{"compound": "tetragonal ordered Zr₀.₈Ti₀.₂Mg", "space_group": "P4/mmm", "method": "DFT-LDA", "density of electronic states g(E) within roughly 0.2 eV on either side of the Fermi level [states/eV per atom]": 0.723}
{"compound": "tetragonal Ga3 Ir1 La1", "space_group": "I4mm", "method": "optB88-vdW", "density of electronic states g(E) within roughly 0.2 eV on either side of the Fermi level [states/eV per atom]": 0.590}
{"compound": "monoclinic Au1 S2 Sb2", "space_group": "P2₁/m", "method": "HISS", "density of electronic states g(E) within roughly 0.2 eV on either side of the Fermi level [states/eV per atom]": 0.139}
{"compound": "Cl6 Cs2 Mn1 Tl1", "system": "(110) surface slab, thickness ≈ 8 Å, indices referred to the ordered cell, I substituted for the outermost Cl", "method": "DFT (PBEsol)", "density of electronic states g(E) within roughly 0.2 eV on either side of the Fermi level [states/eV per atom]": 0.179, "near-E_F spin polarization [%]": 85.57, "max. atomic spin moment m_s [Bohr magnetons]": 3.799}
{"compound": "trigonal In2 Sn7", "space_group": "P3̄1m", "system": "(101̄1)-oriented surface, film thickness 8.5 Å", "method": "DFT (r2SCAN)", "density of electronic states g(E) within roughly 0.2 eV on either side of the Fermi level [states/eV per atom]": 0.429}
{"compound": "LuPt2Al", "space_group": "Fm-3m", "method": "DFT (r2SCAN)", "density of electronic states g(E) within roughly 0.2 eV on either side of the Fermi level [states/eV per atom]": 0.402, "Fermi-surface average of v_F [10⁵ m/s]": 8.632}
{"compound": "Hf2VSe4Te2", "space_group": "C2/m", "method": "r²SCAN-L", "density of electronic states g(E) within roughly 0.2 eV on either side of the Fermi level [states/eV per atom]": 0.715}
{"compound": "tetragonal Cd1 P1 Pt5", "space_group": "P4/mmm", "method": "vdW-DF3-opt1", "density of electronic states g(E) within roughly 0.2 eV on either side of the Fermi level [states/eV per atom]": 0.451}
{"compound": "Ti3Ni2Zn", "space_group": "P4/mmm", "system": "+0.75% shear strain between [001] and [110]", "method": "DFT (PBEsol)", "density of electronic states g(E) within roughly 0.2 eV on either side of the Fermi level [states/eV per atom]": 1.305, "E_strain [meV atom⁻¹]": 0.101, "tangential stress [GPa]": 0.451}
{"compound": "As1 Ru6 Ti5", "system": "(001) surface slab, thickness ≈ 13 Å, indices referred to the ordered cell, Hf substituted for the outermost Ti", "method": "hybrid DFT (HSE06)", "density of electronic states g(E) within roughly 0.2 eV on either side of the Fermi level [states/eV per atom]": 0.385}
{"compound": "rhombohedral S1 Sb1 V2", "space_group": "R3m", "method": "DFT-LDA", "density of electronic states g(E) within roughly 0.2 eV on either side of the Fermi level [states/eV per atom]": 1.171, "Fermi-surface average of v_F [10⁵ m/s]": 2.345}
{"compound": "tetragonal Mn1 Rh1 Zr4", "space_group": "I422", "method": "N12", "density of electronic states g(E) within roughly 0.2 eV on either side of the Fermi level [states/eV per atom]": 1.186}